First-principles data

HSE06 run on GaTaO4 (space group C2/m) finished: calculated direct gap Eg^dir = 6.14 eV